Formula & Space group & System & Theory & Mean nearest-neighbor separation [angstrom] & Geometric slab thickness excluding atomic radii [angstrom] & Shortest nearest-neighbor distance [angstrom] \\
\hline
LaCuO$_{3}$(100) surface & Pbcm, #57 & 8.0 Å thick layer & HSE & 1.921 & 5.925 & 1.792 \\
Pd$_{3}$Ni$_{7}$(100) surface & C2/m, #12 & 19.1 Å thick layer & GGA-PBEsol & 2.493 & 17.80 & 2.420 \\